crystal & symmetry & method & remark & result \\
\hline
Ga2SiO4F2 & #62 & HSE06 & - & volume of the conventional unit cell (Z = 4) 373.7 Å³ \\
Ti2TaMo3 & P2/m & SevenNet-0 (machine-learned potential) & - & volume of the conventional unit cell 98.30 Å³; number of atoms in the cell 6; volume per atom 16.38 Å³ \\
magnesium metastannate & #63 & PBEsol & - & volume of the conventional unit cell 217.3 Å³; number of atoms in the cell 20 \\
In2B2N3P & Pmm2 & rev-vdW-DF2 & - & volume of the conventional unit cell 122.9 Å³; number of atoms in the cell 8 \\
VMo3 & #225 & MS0 & - & volume of the conventional unit cell 239.5 Å³; number of atoms in the cell 16; volume per atom 14.97 Å³ \\
SnGe & #194 & PET-OMAD-S (machine-learned potential) & - & volume of the conventional unit cell 94.33 Å³; number of formula units Z 2 \\
alpha-PdSn2 & - & HSE06+D3 & - & volume of the conventional unit cell (48 atoms) 986.9 Å³ \\
Y2O2Se & P-3m1 & r2SCAN & - & volume of the conventional unit cell 86.56 Å³; number of formula units Z 1 \\
Ba2NdPaO6 & #225 & PBEsol & - & volume of the conventional unit cell 697.2 Å³; number of formula units Z 4 \\
Mg2YAg3 & #123 & PBEsol & - & volume of the conventional unit cell 116.6 Å³; number of atoms in the cell 6; volume per atom 19.43 Å³ \\
PmCo5 & #191 & r2SCAN & - & volume of the conventional unit cell (Z = 1) 85.14 Å³ \\
Bi4Sn & I4/mmm & PBE+D3 & - & volume of the conventional unit cell (Z = 2) 310.8 Å³ \\
In3AlGa2Se6 & #8 & PBE+D3(BJ) & - & volume of the conventional unit cell 581.3 Å³; number of formula units Z 2; volume per atom 24.22 Å³ \\
Hg3STeSe & #4 & r2SCAN+rVV10 & - & volume of the conventional unit cell (Z = 2) 354.8 Å³ \\
TaNb2Si2C5 & P3m1 & SevenNet-0 (machine-learned potential) & - & volume of the conventional unit cell 127.1 Å³; number of atoms in the cell 10 \\
CdAs & #61 & MACE-MPA-0 (machine-learned potential) & - & volume of the conventional unit cell 401.1 Å³; number of atoms in the cell 16; volume per atom 25.07 Å³ \\
BaAlRhO4 & Pc & r2SCAN & - & volume of the conventional unit cell 404.0 Å³; number of formula units Z 4 \\
B82 Ni2In & - & PBEsol & - & volume of the conventional unit cell (Z = 2) 80.78 Å³ \\
Rb2LaThO3N & Pbcm & r2SCAN+rVV10 & - & volume of the conventional unit cell (Z = 4) 630.7 Å³ \\
AuCrS2 & #166 & r2SCAN+rVV10 & - & volume of the conventional unit cell (hexagonal axes, Z = 3) 227.2 Å³ \\
CdZnSi2Sb4 & #82 & SevenNet-l3i5 (machine-learned potential) & - & volume of the conventional unit cell 473.6 Å³; number of formula units Z 2 \\
HfTa3CN3 & #38 & PET-OMat-S (machine-learned potential) & - & volume of the conventional unit cell (Z = 2) 178.8 Å³ \\
TiPtSi & #216 & MACE-MPA-0 (machine-learned potential) & - & volume of the conventional unit cell (12 atoms) 205.7 Å³ \\
BiSbSe3 & #31 & r2SCAN+rVV10 & - & volume of the conventional unit cell 563.6 Å³; number of atoms in the cell 20; volume per atom 28.18 Å³ \\
La2Pt3Si & #25 & r2SCAN & - & volume of the conventional unit cell 134.5 Å³; number of atoms in the cell 6; volume per atom 22.41 Å³ \\
CaNbN2 & #166 & r2SCAN & - & volume of the conventional unit cell (hexagonal axes, 12 atoms) 145.3 Å³; volume per atom 12.11 Å³ \\
kesterite CZTSe & - & r2SCAN+D3(BJ) & - & volume of the conventional unit cell (16 atoms) 363.2 Å³ \\
Ta6CN2 & #149 & LDA & - & volume of the conventional unit cell (9 atoms) 116.9 Å³ \\
Fe3Au5 & #65 & PBEsol & - & volume of the conventional unit cell (Z = 2) 242.9 Å³ \\
Er3CrS6 & #58 & r2SCAN & - & volume of the conventional unit cell (Z = 4) 780.0 Å³ \\
Sc2TiVO6 & #146 & MACE-MPA-0 (machine-learned potential) & not the ground state & volume of the conventional unit cell (hexagonal axes) 343.6 Å³; number of formula units Z 3 \\
Ru2CoNi & #47 & MACE-MPA-0 (machine-learned potential) & - & volume of the conventional unit cell 49.74 Å³; number of formula units Z 1 \\